DFT results

- hexagonal Au2 Mg1 Pd3 (P$\bar{6}$2m): r²SCAN energy above hull (E$_{hull}$) 53 meV per atom, atomization energy per atom 3.84 eV atom⁻¹, Fermi-level density of states 0.36 per eV per atom, γ$_{bare}$ 5.10 mJ/(mol K²), theoretical density 12.76 g cm⁻³, E$_{form}$ (SOC) -0.365 eV atom⁻¹